At the r2SCAN, quasi-harmonic to first order level, chalcopyrite CdSiAs2 [I-42d] shows a r2SCAN-calculated average linear thermal expansivity at T = 300 K of 5.98 ppm/K, a r2SCAN average linear TEC in the range 300–1000 K of 6.6 ppm/K, an average Grüneisen parameter at 300 K (r2SCAN) of 0.77 and a constant-volume thermal pressure coefficient at 300 K from the r2SCAN functional of 1.20 MPa/K. According to r2SCAN, quasi-harmonic to first order, GaNTi₂ MAX phase has a r2SCAN-calculated average linear thermal expansivity at T = 300 K of 8.0 ppm/K, a r2SCAN average linear TEC in the range 300–1000 K of 9.3 ppm/K, an average Grüneisen parameter at 300 K (r2SCAN) of 1.52, a constant-volume thermal pressure coefficient at 300 K from the r2SCAN functional of 4.00 MPa/K, a coefficient of thermal expansion αa in the a direction at 300 K calculated with r2SCAN of 8.7 ppm/K and a r2SCAN b-axis CTE at 300 K of 8.7 ppm/K. At the r2SCAN, quasi-harmonic to first order level, tetragonal Ga₂ZnZr [P4/mmm] shows a r2SCAN-calculated average linear thermal expansivity at T = 300 K of 12.8 ppm/K, a r2SCAN average linear TEC in the range 300–1000 K of 13.3 ppm/K, an average Grüneisen parameter at 300 K (r2SCAN) of 1.75 and a constant-volume thermal pressure coefficient at 300 K from the r2SCAN functional of 4.19 MPa/K. At the r2SCAN, quasi-harmonic to first order level, hexagonal CaCu₂Si [P6₃/mmc] shows a r2SCAN-calculated average linear thermal expansivity at T = 300 K of 15.2 ppm/K, a r2SCAN average linear TEC in the range 300–1000 K of 15.91 ppm/K, an average Grüneisen parameter at 300 K (r2SCAN) of 1.42 and a constant-volume thermal pressure coefficient at 300 K from the r2SCAN functional of 3.10 MPa/K. According to r2SCAN, quasi-harmonic to first order, monoclinic Al₂Sn₃Y₂ [C2/m] has a r2SCAN-calculated average linear thermal expansivity at T = 300 K of 11.68 ppm/K, a r2SCAN average linear TEC in the range 300–1000 K of 12.0 ppm/K, an average Grüneisen parameter at 300 K (r2SCAN) of 1.76 and a constant-volume thermal pressure coefficient at 300 K from the r2SCAN functional of 2.76 MPa/K.